First-principles data

V6CrGe in Pm-3 by r2SCAN → magnetic moment per formula unit 0.11 μB
AgLiO8S2 in P21/c by r2SCAN → magnetic moment per formula unit 0.00 μB
lacunar spinel GaSe8V4 in F-43m by AM05 → magnetic moment per formula unit 0.9 μB
Co3S4 in Fd-3m by r²SCAN+D4 (remark: in its own antiferromagnetic order) → magnetic moment per formula unit 0.00 μB
BiHf6In in Pm-3 by r2SCAN → magnetic moment per formula unit 0.92 μB
Ge3MnTe4 in R-3m by PBEsol+SOC (remark: another spin order may be lower) → magnetic moment per formula unit 5.00 μB
Fe4CoSn in P4/mmm by PBEsol (remark: other calculations of this phase find no net moment) → magnetic moment per formula unit 9.92 μB
Co2Fe3 in I4/mmm by WC → magnetic moment per formula unit 11.09 μB
double perovskite NiO6Sr2W in I4/m by r²SCAN+U+rVV10 → magnetic moment per formula unit 0.00 μB
AlAsGe2Si2 in Imm2 by r²SCAN+rVV10 → magnetic moment per formula unit 0.00 μB
Ba2CoNiO5 in I41md by r2SCAN → magnetic moment per formula unit 0.00 μB
Cu2SeS in P-3m1 by r2SCAN → magnetic moment per formula unit 0.00 μB
MnZn2Ga in P4/mmm by r2SCAN → magnetic moment per formula unit 3.1 μB
BaRhSn in P4/nmm by r2SCAN (remark: the magnetic order is undecided) → magnetic moment per formula unit 0.15 μB
Li2AgVS4 in P-42m by r2SCAN → magnetic moment per formula unit 0.00 μB
AlCu2FeO4 in R-3m by r²SCAN+U → magnetic moment per formula unit 0.00 μB